DFT results

Ga2S2Te (Cc, monoclinic) / r2SCAN / conventional cell volume: 521.6 Å³ / number of formula units Z: 4
HfTa2WO8 (P-1, triclinic) / PET-OMat-S (machine-learned potential) (remark: doubtful: it relaxed to a cell whose proportions differ from the given one's by over 8%) / cell volume (12 atoms): 149.4 Å³
WMoSSe3 (Pmn21, orthorhombic) / PET-OMat-S+D3(BJ) (machine-learned potential) / unit cell volume (12 atoms): 231.2 Å³
NaLiSn2F6 (R3, rhombohedral) / PET-MAD-S 1.6 (machine-learned potential) / cell volume V (hexagonal axes, 30 atoms): 461.2 Å³
AgCu2Al2 (P3m1, trigonal) / EAM (force field) / conventional cell volume: 81.32 Å³ / number of atoms in the cell: 5 / volume per atom: 16.26 Å³
MnCo2H3 (Cmmm, orthorhombic) / r2SCAN / unit cell volume: 160.3 Å³ / number of formula units Z: 4 / volume per atom: 6.680 Å³
germania (GeO2) (I-4, tetragonal) / PBEsol / unit cell volume (24 atoms): 411.3 Å³
YCuSb2 (P4/nmm) / PBEsol / unit-cell volume (Z = 2): 175.2 Å³